formula; symmetry; method; shear modulus [GPa]; elastic modulus [GPa]
MnSb3; Im-3; r2SCAN meta-GGA; 29; 70